Simulation summary

Compound; Functional; Remark; Energy of formation (E_form) [eV/atom]
a-SiO₂-Al₂O₃-Sc₂O₃ (molar ratio 58.2:24.1:17.7); r2SCAN; a learned potential made the glass; -3.158
a-SiO₂-MgO-Al₂O₃-Ta₂O₅ (molar ratio 50:31:14.9:4.2); r2SCAN; a learned potential made the glass; -2.977
amorphous Si60Al26Y8La6 oxynitride with 6% N; r2SCAN; a learned potential made the glass; -2.945
a-Al₀.₅₇Si₀.₃₈Ti₀.₀₅O₀.₉₁N₀.₅₄; r2SCAN; a learned potential made the glass; -2.289
a-SiO₂-Al₂O₃-Y₂O₃ (molar ratio 85.7:9.1:5.1); r2SCAN; a learned potential made the glass; -3.001
a-SiO₂-Sc₂O₃-Y₂O₃-Al₂O₃ (molar ratio 72.6:18.5:5.1:3.8); r2SCAN; a learned potential made the glass; -3.192